DFT results

| Compound | Symmetry | Functional | Result |
|---|---|---|---|
| Ta2Nb2ZrMoN6 | #174 | LDA | unit-cell volume 134.8 Å³; number of atoms in the cell 12 |
| MgHg4SeS4 | #4 | r2SCAN+rVV10 | volume of the unit cell 510.8 Å³; number of atoms in the cell 20 |
| ReIrGa4 | #22 | r2SCAN | cell volume V 344.6 Å³; number of formula units Z 4 |
| Bi2O2(TeO3) | Aem2 | r2SCAN | cell volume V (64 atoms) 1072 Å³ |
| Rb2LaYO4 | #10 | CAM-B3LYP | cell volume V (8 atoms) 148.5 Å³ |
| 2H-CuGaO2 | P63/mmc | PET-OMAD-S (machine-learned potential) | unit cell volume 87.27 Å³; number of formula units Z 2 |
| Pd7SnSi2 | I4/mmm | r2SCAN | unit cell volume 311.0 Å³; number of formula units Z 2; volume per atom 15.55 Å³ |
| MgFeIrSn | #216 | MS-B86bl | unit-cell volume (Z = 4) 249.7 Å³ |
| Sr4HfPbO8 | P2/m | PBEsol | unit cell volume 210.0 Å³; number of formula units Z 1 |
| O'3-NaNiO2 | C2/m | PBEsol | cell volume V 78.26 Å³; number of formula units Z 2; volume per atom 9.783 Å³ |
| InGaS2 | #140 | r2SCAN | volume of the unit cell 375.7 Å³; number of atoms in the cell 16; volume per atom 23.48 Å³ |
| Mg3Zn2S5 | #71 | PBEsol | cell volume V 335.1 Å³; number of formula units Z 2 |